Calculated properties

According to r²SCAN+rVV10, Bi2Cs3Te6U (C2/m) has an E(VB) − E(VB−1) in the spin channel of the valence-band maximum of 0.04 eV.
According to r²SCAN+rVV10, Rb2MnNp3S8 (R3m) has an E(VB) − E(VB−1) in the spin channel of the valence-band maximum of 0.06 eV.